AgCu3O4 [P4_2/m] by r2SCAN meta-GGA → Cu–O nearest-neighbor distance 1.85 Å, Ag–O nearest-neighbor distance 2.36 Å
Mg2Zn3Al [Fmmm] by r2SCAN meta-GGA → first-neighbor distance r(Zn–Zn) 2.50 Å, Zn–Al nearest-neighbor distance 2.54 Å, Mg–Zn nearest-neighbor distance 2.93 Å, Mg–Al nearest-neighbor distance 2.96 Å
C11H9ClO4 [P2_1] by r2SCAN+rVV10 → C–H nearest-neighbor distance 1.08 Å, C–O nearest-neighbor distance 1.22 Å, first-neighbor distance r(C–C) 1.35 Å, C–Cl nearest-neighbor distance 1.73 Å
La3Au2Zn2Si4 [Immm] by r2SCAN meta-GGA → first-neighbor distance r(Si–Si) 2.40 Å, Au–Si nearest-neighbor distance 2.47 Å, Zn–Si nearest-neighbor distance 2.56 Å, La–Au nearest-neighbor distance 3.23 Å, La–Si nearest-neighbor distance 3.26 Å